Simulation summary

r2SCAN predicts that a (103)-oriented CuGd2O4 surface (space group No. 139) has a surface energy σ of 1.1 J/m2.